Computed values

| compound | space group | functional | remark | result |
|---|---|---|---|---|
| K2NpPa2Se6 | C2/m, no. 12 | HSE06 | - | calculated minimum direct band gap 0.37 eV |
| Li4O8P2Zn | P2_1/c, no. 14 | HSE06 | - | calculated minimum direct band gap 6.83 eV; calculated energy gap including spin-orbit interaction 6.83 eV |
| AgAsBa2Se | P6_3/mmc, no. 194 | HSE06 | - | calculated minimum direct band gap 1.25 eV; calculated energy gap including spin-orbit interaction 1.05 eV |
| B5CuO10Tb | Ibam, no. 72 | HSE06 | 4f levels left out | calculated minimum direct band gap 4.64 eV |